Computed values

Compound & Space group & Case & Theory & Result \\
\hline
D022 NbGa$_{3}$ & - & (001) in-plane biaxial strain of +1.5%, no out-of-plane cell relaxation & PET-OMat-S (machine-learned potential) & energy relative to the unstrained cell 7.392 meV/atom; mean in-plane stress, positive in tension 4.650 GPa \\
SnGeSi$_{2}$O$_{8}$ & P1 & - & DFT (PBE) & density 3.187 g/cm³; mean distance to the nearest neighbour 1.690 Å; lattice constant a 5.136 Å; lattice constant b 5.143 Å; lattice constant c 7.407 Å; mean distance from Sn to its 4 nearest neighbours 1.968 Å \\